Formula  Symmetry  Functional  Largest atomic moment [μB]  Magnetisation [T]  Size of the spin polarisation at Fermi level [%]  Lead of parallel spins over the best other order [meV per magnetic atom]
trigonal MnCo₃Ge₂  P3̄m1, No. 164  r2SCAN  3.33  1.02  58  17
monoclinic CaZn₂CoTe₄  Cm, No. 8  r2SCAN  2.09  0.00  0.00  -4